BeO (space group P63mc), Pd migration by the interstitial mechanism, wurtzite, charge +2 by DFT-HSE06 -> migration barrier in all three dimensions 1.04 eV